First-principles data

* CdZn3O4 (R3m), -2.4% biaxial strain in the (11-20) plane, other dimensions held: r2SCAN average in-plane normal stress (+ tensile, − compressive) -7.928 GPa
* Ba2SiO4 (P21/m), -3.6% biaxial strain in the (100) plane, other dimensions held: r2SCAN average in-plane normal stress (+ tensile, − compressive) -5.807 GPa